Calculated properties

HSEsol gives MgCa₂Li₄Si₂N₆ [C2/m] a volume of the conventional unit cell (Z = 2) of 312.9 Å³ and a volume per atom of 10.43 Å³.
r²SCAN+rVV10 predicts that SrHCl [P4/nmm] has a volume of the conventional unit cell (Z = 2) of 115.4 Å³.
r2SCAN gives SnLa₂S₅ [Pbam] a volume of the conventional unit cell of 364.6 Å³ and a number of formula units Z of 2.
PBEsol predicts that AgCsF₃ [I4/mcm] has a volume of the conventional unit cell of 345.4 Å³ and a number of atoms in the cell of 20.